Task: estimate the MACE-MPA-0 (machine-learned potential) result for BaCa3Zn2N2Sb2 in Pm.
Answer: unit cell volume 237.6 Å³ and number of atoms in the cell 10

Task: estimate the PBE result for Ge2Si3 in R-3m.
Answer: volume of the conventional unit cell (hexagonal axes) 650.0 Å³ and number of formula units Z 6

Task: estimate the PBEsol result for alpha-Ti.
Answer: volume of the unit cell (2 atoms) 33.33 Å³

Q: What does MACE-MPA-0 (machine-learned potential) give for Ga4Al4Si3GeO20 in P1?
A: The unit-cell volume is 378.0 Å³ and the number of formula units Z is 1.